Formula & Symmetry & Theory & Undoped Seebeck coefficient (a, 900 K) [μV/K] & Undoped Seebeck coefficient (b, 900 K) [μV/K] & Undoped Seebeck coefficient (c, 900 K) [μV/K] \\
\hline
CdZn4Te4Se & Imm2 & HSE06+SOC & -504 & -768 & -645 \\